Crystal; Symmetry; Functional; Mean atomic volume [Å^3/atom]
AlAuLu; #189; PBEsol; 19.4
CoTa5Ge2; #140; PBE; 16.3